Calculated properties

crystal & symmetry & case & functional & remark & result \\
\hline
antiperovskite Ti$_3$InN & - & biaxial ε$_∥$ = +1%, (001) plane & rVV10 & - & elastic strain energy -0.351 meV atom⁻¹; average in-plane stress (σ$_{xx}$ + σ$_{yy}$)/2 (tensile > 0) 0.546 GPa \\
In1 Ir3 Na4 S8 & R-3m & - & hybrid DFT (HSE06) & - & calculated bandgap energy 2.21 eV \\
tetragonal CHN & - & - & rVV10 & - & lowest zone-centre optic mode frequency (negative when imaginary) 220.6 cm⁻¹ \\
zinc-blende GaAs & F-43m & N on As's site next to a vacancy of Ga & hybrid DFT (HSE06) & shallow levels aren't counted & q$_{max}$ (most positive stable charge) -1 e; min. stable charge state -3 e \\
Ba3 Co1 O5 & I4/mcm & - & r2SCAN+U & - & minimum cobalt–oxygen bond distance d$_{min}$ 1.79 angstrom; minimum barium–oxygen bond distance d$_{min}$ 2.64 angstrom \\
C$_6$H$_9$N$_3$S$_2$ & P2$_1$ & biaxial ε$_∥$ = -3%, (001) plane & rVV10 & - & elastic strain energy 1.258 meV atom⁻¹; average in-plane stress (σ$_{xx}$ + σ$_{yy}$)/2 (tensile > 0) -0.717 GPa \\
S4 Te1 Zn5 & P3m1 & -3% uniaxial deformation along [1-100], cell otherwise fixed & HSE12s & - & calculated bandgap energy 0.97 eV \\
VMo3P2 & Immm & - & DFT (r2SCAN) & - & bulk modulus K 247 GPa \\
Ca1 Cl6 Co1 Na2 & R3 & - & hybrid DFT (HSE06) & - & calculated smallest valence-to-conduction band separation at the same k-point 4.68 eV \\
Rb1 Te2 Ti1 & C2/c & - & r2SCAN+rVV10 & - & electron DOS effective mass 5.3 mₑ; effective conduction band density of states (300 K) 3.1e+20 cm^-3; energy distance to the next-lowest conduction band with the same spin orientation 0.19 eV; hole effective mass 6.7 mₑ; hole density-of-states effective mass 13 mₑ; hole effective density of states (Nv) at 300 K 1.1e+21 cm^-3 \\
CoIr2Zn & R3m & - & DFT (r2SCAN) & - & logarithmic derivative of the magnetic moment with respect to volume 0.76; incompressibility K 254 GPa \\
Cl4 K1 V1 & I-4 & - & r2SCAN+U+rVV10 & - & in-plane (ab) hole effective mass 8.6 mₑ; effective hole mass along the crystallographic c axis 5.2 mₑ \\
CaZnOS & P63mc & holes & r2SCAN+SOC & - & Seebeck coefficient at 300 K and a carrier concentration of 1e+18 cm⁻³ 559 uV/K; Seebeck coefficient at 300 K and a carrier concentration of 1e+19 cm⁻³ 364 uV/K; Seebeck coefficient at 300 K and a carrier concentration of 1e+20 cm⁻³ 184 uV/K; Seebeck coefficient at 300 K and a carrier concentration of 1e+21 cm⁻³ 58 uV/K \\
LaLuO3 & P-6m2 & - & DFT (r2SCAN) & - & lowest zone-centre optic mode frequency (negative when imaginary) 80.51 cm⁻¹; lattice thermal conductivity (κ$_{xx}$ + κ$_{yy}$ + κ$_{zz}$)/3 at 300 K 11.73 W m-1 K-1; κ$_{lat}$ ⊥ c at 300 K 9.624 W m-1 K-1; κ$_L$,c(300 K) 15.95 W m-1 K-1; average κ$_L$ at 300 K (isotopically pure) 11.74 W m-1 K-1 \\
NaSbO$_3$/SrTiO$_3$ interface on a (001) SrTiO$_3$ substrate & - & - & a dielectric-dependent hybrid+SOC & - & VBO (NaSbO$_3$ − SrTiO$_3$) -1.084 eV; calculated E$_g$(NaSbO$_3$) 3.315 eV; calculated E$_g$(SrTiO$_3$) 3.447 eV \\
Ba2 O6 Sr1 Ta1 & P2$_1$/c & - & DFT (r2SCAN) & - & PDOS(E$_F$) of barium 5d orbitals per eV per atom of Ba 0.052; PDOS(E$_F$) of strontium 4d orbitals per eV per atom of Sr 0.033; PDOS(E$_F$) of tantalum 5d orbitals per eV per atom of Ta 0.010; PDOS(E$_F$) of oxygen 2p orbitals per eV per atom of O 0.66 \\
Co1 Cu1 Hf1 S4 & Imma & - & DFT (r2SCAN) & - & average Bader volume per Cu atom 13.8 Å³; average Bader volume per Co atom 9.8 Å³; average Bader volume per Hf atom 11.9 Å³; average Bader volume per S atom 22.1 Å³ \\
Fe1 O4 Rb1 Si1 & P6$_3$ & start: r²SCAN & G₀W₀@r2SCAN & - & r2SCAN+G0W0 band gap 5.27 eV; minimum spin-conserving direct band gap (r2SCAN+G0W0) 5.30 eV; spin splitting of the conduction band edge (r2SCAN+G0W0) 0.00 eV; VBM spin splitting from G0W0 with an r2SCAN starting point 0.00 eV \\
Sc2 Se2 Te1 & Immm & - & a model fitted to full electron-phonon transport (PBEsol, on bands fitted to HSE06's) & - & optimized power factor S²σ for electron doping (directional mean, model calibrated on full matrix elements) 12 μW/(cm K²) \\
Y3Pt4Ga2 & C2/m & - & DFT (r2SCAN) & - & Drude plasma frequency 3.95 eV; rms electron group velocity at E$_F$ 4.97 ×10⁵ m/s; bulk resistivity × electron mean free path 16.8 ×10⁻¹⁶ Ω m²; lowest plasma frequency ω$_p$ 2.82 eV; largest principal plasma frequency 5.22 eV; ρ × λ (best axis) 10.6 ×10⁻¹⁶ Ω m² \\
Be1 C1 N2 & I-4m2 & Al$_\text{Be}$ & hybrid DFT (HSE06) & - & (-1/+1) defect level above the top of the valence band 3.08 eV; (-1/+1) defect level below the bottom of the conduction band 1.93 eV \\
In6S4Se2Te3 & Cm & - & rev-vdW-DF2 & - & ρ 5.516 g/cm^3; average nearest-neighbor distance 2.652 angstrom; lattice constant a 21.28 angstrom; lattice constant b 4.011 angstrom; c-axis lattice parameter 9.998 angstrom; interaxial angle β in the conventional cell 106.7 deg \\
Ca3 S7 Sn2 & P6$_3$ & - & hybrid DFT (HSE06) & - & calculated bandgap energy 2.51 eV \\
Ba1 Ir4 Se8 & C2/m & - & DFT (r2SCAN) & - & B/G 1.96; longitudinal wave speed c$_L$ 4.24 km s⁻¹; transverse acoustic velocity 2.34 km s⁻¹; v$_m$ 2.60 km s⁻¹; Debye temperature 279 K; κ$_L$,min 0.64 W m-1 K-1 \\
Cu3TaTe3Se & R3m & holes & r2SCAN+SOC & The undoped crystal's own electrons and holes change the coefficient by 10 μV/K or more up to 10¹⁸ per cm³ at 900 K, and the second set's often at heavier doping and lower temperature too. Those values hang on the gap, and on giving electrons and holes the same relaxation time. r2SCAN usually makes a gap too narrow. HSE06 gives these bands a gap of 1.60 eV & maximum PF/τ at 300 K with a Seebeck coefficient of at least 100 μV/K in magnitude 2.5 ×10¹⁰ W/(m K² s); maximum PF/τ at 600 K with a Seebeck coefficient of at least 100 μV/K in magnitude 22 ×10¹⁰ W/(m K² s) \\
NaCa3Sb2H & Immm & - & r2SCAN+rVV10 & - & m$_h$* (∥ a) 0.18 mₑ; hole mass along the b-axis 2.4 mₑ; effective hole mass along the crystallographic c axis 3.2 mₑ \\
PdRh2Te4 & C2/m & - & DFT (r2SCAN) & - & ε$_2$^inter(3 eV) 10; ε$_2$^inter(5 eV) 6.5 \\
Fe3 Ir12 Mn1 & P4/mmm & - & DFT (r2SCAN) & - & logarithmic derivative of the magnetic moment with respect to volume 0.89; incompressibility K 300 GPa \\
Ag1 Au1 Ba1 Sb2 & P4/nmm & - & r2SCAN+rVV10 & - & reflectivity at 450 nm 46 %; reflectivity at 550 nm 42 %; reflectivity at 633 nm 40 %; reflectivity at 650 nm 40 % \\
AlRhIrO6 & P-31c & - & DFT (r2SCAN) & - & spontaneous magnetization 0.38 T; Fermi-level spin polarization 8 % \\
La2 Ni1 Pd3 Sn4 & P-4m2 & - & DFT (r2SCAN) & - & principal component of the electric field gradient at the lanthanum site 3.46 ×10²¹ V/m²; η$_Q$(La) 0.03; La quadrupolar coupling constant C$_Q$ (absolute value) 17.2 MHz; highest La NQR frequency 3.69 MHz; principal component of the electric field gradient at the nickel site -0.11 ×10²¹ V/m²; η$_Q$(Ni) 0.00 \\
RbGaHfSe3 & P21/m & - & r2SCAN+rVV10 & - & m*$_h$ (2° off [101]) 0.63 mₑ; hole mass along the b-axis 1.1 mₑ; m*$_h$ (18° off [10−1]) 16 mₑ \\